{"formula": "interstitial Cl atom at the interface between C54-TiSi2(111) and the Si(001) substrate", "case": "1.12×10¹⁴ atoms/cm²", "xc": "HSE06", "remark": "another sort of site lies lower; a lone dopant may differ; an idealized interface; the same calculation in r2SCAN failed its lab check", "E(interstitial in Si interior) − E(main interface site) [eV]": 2.84, "energy at an interstitial site in the interface with respect to the main interfacial site [eV]": 0.00, "substitutional impurity energy on the Si site in the second atomic layer of C54-TiSi2, relative to the main interface site [eV]": -0.16, "interstitial site energy in the bulk-like region of C54-TiSi2 with respect to the main interface site [eV]": 5.17}
{"formula": "Mo substituting for Ti at the TiSi(010)/Si(110) interface", "case": "1.59×10¹⁴ atoms/cm²", "xc": "r2SCAN", "remark": "the contact is strongly strained; an idealized interface; this method failed its lab check", "E(interstitial in Si interior) − E(main interface site) [eV]": 3.10, "solute energy relative to the main interface site (substituted for Ti, second atomic layer on the TiSi side) [eV]": 0.00, "E_rel (replacing Ti, TiSi atomic layer 3, ref. main interface site) [eV]": 0.11, "E(Ti site, bulk TiSi) − E(main interface site) [eV]": 0.29}
{"formula": "S substituting for Si at the CoSi2(110)/Si(110) interface", "case": "1.59×10¹⁴ atoms/cm²", "xc": "r2SCAN", "remark": "the contact is strongly strained; an idealized interface; this method failed its lab check", "E(interstitial in Si interior) − E(main interface site) [eV]": 1.39, "energy on the substitutional site in the interior of Si relative to the main interface site [eV]": 1.45, "E(Si site, 5th atomic layer of Si) − E(main interface site) [eV]": 1.40, "E(Si site, 3rd atomic layer of Si) − E(main interface site) [eV]": 0.99, "energy change on moving the impurity from the main interface site to a substitutional site in the first silicon atomic layer [eV]": 0.00, "energy at an interstitial site in the interface with respect to the main interfacial site [eV]": 0.18}
{"formula": "S in place of As at the interface of In0.5Al0.5As on In0.5Ga0.5As(001)", "case": "1.44×10¹⁴ per cm²", "xc": "HSE06", "E(As site, bulk In0.5Ga0.5As) − E(main interface site) [eV]": -0.02, "relative energy when substituting for As in the first In0.5Ga0.5As atomic layer (main interface site = 0) [eV]": 0.00, "solute energy relative to the main interface site (substituted for As, second atomic layer on the In0.5Al0.5As side) [eV]": -0.01, "E(As site, bulk In0.5Al0.5As) − E(main interface site) [eV]": 0.04}